First-principles data

Co₃F₁₄ (cobalt fluoride) (#147); DFT-r2SCAN; conventional cell volume (17 atoms): 233.2 Å³; volume per atom: 13.72 Å³
Cs₂Ni₃Te₄ (cesium nickel telluride) (#69); r2SCAN+rVV10; cell volume: 1100 Å³; number of formula units Z: 4; volume per atom: 30.55 Å³